Computed values

| Crystal | Symmetry | Method | Result |
|---|---|---|---|
| Nb2Pd4Au3 | C2/m | r2SCAN | C46 -2.9 GPa |
| Au4CuMg2 | I4/mmm | r2SCAN | C11 130 GPa; C12 99.8 GPa; C13 94.0 GPa; C33 118 GPa; C44 48.2 GPa; C66 33.4 GPa |